- (11̄1) triclinic CoNi₇Si₈ surface [P1̄, No. 2], treated as non-magnetic: GGA-PBEsol surface formation energy 2.1 J/m²
- (010) monoclinic CsSbS₂ surface [P2₁/c, No. 14], outermost layer S, subsurface Sb: r²SCAN+rVV10 surface formation energy 0.3 J/m²
- BaPb4Se5 [Immm], (010) surface, 12.4 Å film: PET-OMat-S (machine-learned potential) surface formation energy 0.1 J/m²
- (041) orthorhombic SrPdGa₂ surface [Cmcm, No. 63]: r2SCAN meta-GGA surface formation energy 0.8 J/m²
- (203̄) monoclinic La₂AuP₂O surface [C2/m, No. 12], outermost layer P, subsurface O: r2SCAN meta-GGA surface formation energy 0.7 J/m²
- Zr3Au3Cu2 [P-62m], (10-10) surface, 11.9 Å film: r²SCAN+D3(BJ)-ATM surface formation energy 1.9 J/m²
- (101̄2) hexagonal LiBaSb surface [P6₃/mmc, No. 194]: r²SCAN+rVV10 surface formation energy 0.7 J/m²
- Hf3Mo2Si3 [P63/mcm], (0001) surface: r2SCAN meta-GGA surface formation energy 2.2 J/m²